Calculated properties

Within PBEsol+DMFT, VMn2Al (I4/mmm) is found to have an electronic heat capacity coefficient γ of 38.012 mJ/(mol K²).

Within PBEsol+DMFT, AsCuNb₆P (P6̄) is found to have an electronic heat capacity coefficient γ of 21.852 mJ/(mol K²).

NiW (Pm3̄m) was studied in PBEsol+DMFT, where its electronic heat capacity coefficient γ equals 7.386 mJ/(mol K²).

NiSn2 (Fm-3m) was studied in PBEsol+DMFT, where its electronic heat capacity coefficient γ equals 3.210 mJ/(mol K²).